According to r2SCAN+rVV10, I-4 Zr3Te(110) on Pm-3m SrTiO3(100) (remark: this method failed a lab check: work of separation) has an ideal work of separation of 3.08 J m-2.

At the DFT (r2SCAN) level, Hf2NiS4 (Cm) shows a cell volume per atom of 19.0 Å3/atom.